crystal  symmetry  method  energy above the convex hull [meV per atom]  cohesive energy per atom [eV/atom]  DOS at the Fermi level [per eV per atom]  bare Sommerfeld coefficient [mJ/(mol K²)]  density [g/cm³]
Mg1 Sr1  Pm-3m  r2SCAN meta-GGA  37  1.80  0.89  4.18  2.51